Computed values

According to DFT-r2SCAN, BaNiSbH₂ (P6₃/mmc) has an abs. cross section per particle volume (small sphere in water, 400–700 nm) of 26 μm²/μm³ and an abs. cross section per particle volume (small sphere in water, 700–1350 nm) of 14 μm²/μm³.

At the DFT-r2SCAN level, a nitrogen-on-phosphorus substitution paired with a sulfur-on-phosphorus substitution in zinc-blende gallium phosphide (remark: the host may rearrange around N_P–S_P(-1)) shows a trap level Et − Ev (-1/+1) of 1.57 eV.

At the DFT-r2SCAN level, CaPtSi₂ (P6₃/mmc) (using the CaNiSi₂ cell parameters) shows a calculated band-gap energy of 0.00 eV.

According to DFT-r2SCAN, ZrRhAu (I4mm) has a main component Vzz of the EFG tensor at Zr of 1.98 ×10²¹ V/m², a η of the EFG at Zr of 0.00, a Zr NQCC (absolute value) of 8.43 MHz, a highest NQR transition frequency for Zr of 2.53 MHz, a main component Vzz of the EFG tensor at Rh of -14.5 ×10²¹ V/m² and a η of the EFG at Rh of 0.00.

According to DFT-HSE06, a phosphorus-on-silicon substitution paired with a titanium-on-silicon substitution in β-silicon nitride (remark: some electrons of P_Si–Ti_Si(-3) may be the host's own) has a binding energy Eb for P_Si⁻² + Ti_Si⁻¹ → (P_Si–Ti_Si)⁻³ (positive means attraction) of -0.01 eV.

At the DFT-PBEsol level, the (101̄0) surface plane of TiNb₂Mo₄Al (R3̄m) (film thickness 6.5 Å) shows a γ_surf of 2.79 J/m^2.

According to DFT-r2SCAN, Pd₅Pt₂Zn (Pbam) has a lightness (L*) of 87, an a* (CIELAB colour) of 1, a b* of 4 and a CIELAB chroma of 4.

According to DFT-r2SCAN, Ba₂WO₄ (I4/mmm) has a maximum local moment m_max of 0.68 μ_B, a Js of 0.00 T, a modulus of the electron spin polarization P(EF) of 0.00 % and a ferromagnetic stabilization energy relative to the lowest competing magnetic order of -65 meV per magnetic atom.

According to DFT-r2SCAN, 57Fe Mössbauer spectroscopy of Fe₂RhPt (P4/mmm) has a Fe Mössbauer isomer shift with respect to α-iron of 0.11 mm/s, a QS(Fe) of -0.11 mm/s, a main component Vzz of the EFG tensor at Fe of -0.63 ×10²¹ V/m², a η of the EFG at Fe of 0.00 and a sphere-integrated spin moment of Fe of 3.33 μ_B.

According to HSE06 + SOC, holes in Ba₃Zn₆Si₄TeO₂₀ (C2/m) has a maximum PF/τ at 300 K of 5.8 ×10¹⁰ W/(m K² s), a maximum PF/τ at 600 K of 7.8 ×10¹⁰ W/(m K² s) and a maximum PF/τ at 900 K of 8.6 ×10¹⁰ W/(m K² s).

At the DFT-r2SCAN level, Mn₂Pd₉Zn (P4/mmm) shows a mean Bader charge on manganese atoms of 0.98 e, a mean Bader charge on palladium atoms of -0.28 e and a mean Bader charge on zinc atoms of 0.57 e.

According to DFT-r2SCAN, Ca2MgRh5B2 (P4/mbm) has a number of 4d electrons per rhodium atom in filled states of 8.5, a centroid of the occupied Rh 4d PDOS (EF = 0) of -2.40 eV, a number of 2p electrons per boron atom in filled states of 2.4 and a centroid of the occupied B 2p PDOS (EF = 0) of -4.05 eV.

At the DFT-PBEsol level, the (10-11) surface of Rh2ZnSn4 (R-3m) (3.7 Å film) shows a N(E) within ~0.2 eV of EF of 0.657 states/eV per atom.

According to DFT (LDA), ordered PdAl₀.₂₅Ga₀.₇₅ (Im3̄m) has a N(E) within ~0.4 eV of EF of 0.359 states/eV per atom.

At the DFT-HSE06 level, the (010) surface of Hf2Ti3Ge4 (P21/c) (13.7 Å film) shows a N(E) within ~0.2 eV of EF of 0.495 states/eV per atom.

According to DFT-r2SCAN, the (11-20) surface of Nb9PdAs7 (P-6) has a γ_surf of 1.79 J/m^2.

At the DFT-r2SCAN level, CaLa₃Cu₂ (Pmc2₁) shows a density of electronic states at εF of 0.95 per eV per atom.

At the r2SCAN+rVV10 shifted to the HSE06 gap level, RbNa₂Np₃S₈ (Cm) shows a calculated absorption edge offset above Eg of 0.04 eV, a lowest photon energy with direct absorption coefficient α_dir ≥ 10 μm⁻¹ of 1.62 eV, an absorption coefficient at 589 nm from direct transitions of 11 per μm and an ideal solar conversion efficiency of a 0.5 micron thick PV cell without phonon-assisted absorption of 32.1 %.

According to DFT-r2SCAN, LiYSiO₄ (P2₁/c) (temp. 600 K) has an ω at 50% κph accumulation of 75 cm⁻¹ and an ω at 90% κph accumulation of 195 cm⁻¹.

According to DFT-r2SCAN, YCuIn (Pmma) has an atomic volume of 21.1 Å3/atom.

At the DFT-r2SCAN level, GeRuTe (P2₁/c) shows a Ru NQCC (absolute value) of 140 MHz, a highest NQR transition frequency for Ru of 37.4 MHz, a main component Vzz of the EFG tensor at Te of 27.2 ×10²¹ V/m² and a η of the EFG at Te of 0.34.

At the r2SCAN with HSE06 band edges level, a vacant silicon site in andalusite (Al₂SiO₅) (at the chemical potential limit most favorable to the defect) (remark: further charges may be stable) shows an E_form (EF at midgap) of 6.58 eV.

According to DFT (LDA), CoPtBr₆ (C2/m) (ferromagnetic (001) planes stacked antiferromagnetically) (remark: doubtful: it includes the strain energy of another functional's geometry) has an energy difference ΔE relative to the calculation started from ferromagnetic (FM) order of -3.36 meV per Co atom.

According to RPBE, the (010) surface of TiNb2C3 (Immm) (remark: on (010), next to C and Ti) has a RPBE activation energy for H₂ dissociation from the gas phase of 0.81 eV, a H₂ dissociation TS energy (RPBE) of 0.81 eV and a RPBE dissociative adsorption energy of H₂ (adjacent fragments) of 0.77 eV.